When SSe3Sn5Te (space group #107) is calculated with HSE06, the unit cell volume (20 atoms) is 565.3 Å³.

When Zr2InC MAX phase (space group P63/mmc) is calculated with revPBE, the cell volume V is 150.4 Å³ and the number of atoms in the cell is 8.

When Cu2Lu2PbS6Sr (space group #38) is calculated with MACE-MPA-0 (machine-learned potential), the unit cell volume is 507.8 Å³, the number of atoms in the cell is 24 and the volume per atom is 21.16 Å³.

When HfNi2Ru4Zn (space group #38) is calculated with PBEsol, the unit cell volume (Z = 2) is 215.4 Å³.